Computed values

Sc2ZrCo3 (#164) was studied in DFT-r2SCAN, where its N_3d(EF) of Sc in states/(eV·Sc atom) equals 0.25, its N_4d(EF) of Zr in states/(eV·Zr atom) equals 0.51 and its N_3d(EF) of Co in states/(eV·Co atom) equals 0.16.

Within DFT-r2SCAN, TlLa(SO4)2 (R-3m) is found to have an electric field gradient Vzz at S of 0.76 ×10²¹ V/m², an electric field gradient asymmetry η at the sulfur nucleus of 0.00, an unsigned quadrupole coupling constant (QCC) of S of 1.27 MHz and a maximum sulfur nuclear quadrupole resonance (NQR) frequency of 0.635 MHz.

Within r2SCAN+rVV10, PdS2O6F2 (#147) is found to have a C11 of 51.8 GPa, a C12 of 10.4 GPa, a C13 of 14.7 GPa, a C33 of 31.9 GPa, a C44 of 16.1 GPa and a C14 of -8.1 GPa.

Within DFT-PBEsol, Co2HfSi2 (I4/mmm) (+3% biaxial strain in the (100) plane, other dimensions held) is found to have an electrical resistivity at 300 K of 16 micro-ohm cm.

Sb-121 Moessbauer spectrometry of La4Sb2PS (#10) was studied in r2SCAN+rVV10, where its mean IS (vs. InSb) equals 1.08 mm/s.

Gd(C2H3O2)2(HCO2)·2H2O (P21/m) was studied in DFT-HSE06, where its calculated energy gap equals 6.8 eV.

A Cd_Ga-v_N pair in hexagonal GaN was studied in DFT-r2SCAN, where its metastable (2+/+) level relative to the valence band maximum equals 0.04 eV and its metastable (+/0) level relative to the valence band maximum equals 0.04 eV.

Within DFT-r2SCAN, the 99Ru Mössbauer spectrum of Ca2RuIr3Ga4 (P-4m2) is found to have a δIS (Ru, rel. to Ru metal) of -0.44 mm/s, an e²qQ for Ru of 0.51 mm/s, an electric field gradient Vzz at Ru of 6.52 ×10²¹ V/m² and an electric field gradient asymmetry η at the ruthenium nucleus of 0.00.

Ca2YW2O8(AsO4) (#88) was studied in DFT-HSE06, where its calculated energy gap equals 5.5 eV.

Within r2SCAN+rVV10, Ta3TeI4Br3 (P3m1) is found to have an energy above the ground-state hull of 0.0 meV per atom, a cohesive energy (E_coh) of 4.17 eV atom⁻¹, a crystallographic density Dx of 7.12 g/cc and an E_form (SOC) of -0.727 eV atom⁻¹.

Within r2SCAN+rVV10 with HSE06 band edges, a cubic YZn(110)/trigonal Mg3Nb6O11(11-20) stack (remark: this method failed a lab check: a barrier's change between two metals on one substrate) is found to have an Ec − EF at the interface of 0.62 eV and an EF − Ev at the interface of 0.56 eV.

Within r2SCAN+rVV10, Sr2LaTe3 (#164) is found to have a bulk modulus B0 of 44 GPa.